First-principles data

DFT (r2SCAN) gives cubic DyTl3 (Pm-3m) (remark: metallic, and in good metals electrons carry most of the heat) a bulk modulus divided by modulus of rigidity of 3.10, a longitudinal sound velocity vL of 2.55 km s⁻¹, a shear sound velocity of 1.21 km s⁻¹, an average acoustic velocity of 1.36 km s⁻¹, a ΘD of 136 K and an amorphous limit of the lattice thermal conductivity of 0.31 W m⁻¹ K⁻¹.
DFT (r2SCAN) gives orthorhombic BaCu3Al2 (Cmcm) (remark: metallic, and in good metals electrons carry most of the heat) a bulk modulus divided by modulus of rigidity of 1.97, a longitudinal sound velocity vL of 4.53 km s⁻¹, a shear sound velocity of 2.49 km s⁻¹, an average acoustic velocity of 2.78 km s⁻¹, a ΘD of 311 K and an amorphous limit of the lattice thermal conductivity of 0.75 W m⁻¹ K⁻¹.